Calculated properties

## PbIn2UBr8 (P-1)
r2SCAN+U results
electron effective mass m_e* (10° off the b-axis): 21 m0